Compound; Space group; Functional; Result
Al3BN2P2; P3m1, trigonal; rMS-RPBEl; "conventional cell volume 106.8 Å³; number of formula units Z 1"
Pb2BiO2I2F; P4/nmm, tetragonal; r²SCAN+rVV10; "conventional cell volume 383.0 Å³; number of atoms in the cell 16"
Co2AuCuSn4; P-3m1, trigonal; SevenNet-0 (machine-learned potential); "conventional cell volume 152.9 Å³; number of atoms in the cell 8; volume per atom 19.11 Å³"
YScSn; I4/mmm, tetragonal; PBE; conventional cell volume (Z = 4) 320.3 Å³
Ba3InN3; P21/m, monoclinic; r2SCAN; "conventional cell volume 727.7 Å³; number of atoms in the cell 28"
NaCl-type SnSe; -; r2SCAN; "conventional cell volume (8 atoms) 217.6 Å³; volume per atom 27.20 Å³"
NdAgPb; P63mc, hexagonal; PBE; "conventional cell volume 160.8 Å³; number of formula units Z 2"
Ru4Co5; I4/mmm, tetragonal; PBEsol; conventional cell volume (Z = 2) 207.7 Å³
BeZn3Al4Sb4Te4; Pm, monoclinic; r²SCAN+rVV10; "conventional cell volume 446.6 Å³; number of atoms in the cell 16"
Cs3AsO3; P213, cubic; r²SCAN+rVV10; "conventional cell volume 706.4 Å³; number of formula units Z 4; volume per atom 25.23 Å³"
VRe; Pm-3m, cubic; PET-OMat-S (machine-learned potential); conventional cell volume (2 atoms) 28.09 Å³
Cu4Hg2Cd5S9; C2; r2SCAN; "conventional cell volume 887.6 Å³; number of formula units Z 2"
VF3; Pnma, orthorhombic; r²SCAN+rVV10; conventional cell volume (16 atoms) 195.9 Å³
Sc6As2S; C2/m, monoclinic; r2SCAN; "conventional cell volume 366.1 Å³; number of atoms in the cell 18"
CsNbO3; C2/m, monoclinic; r2SCAN; "conventional cell volume 369.8 Å³; number of formula units Z 4"
CaC2-type BaO2; -; PBEsol; "conventional cell volume (6 atoms) 96.14 Å³; volume per atom 16.02 Å³"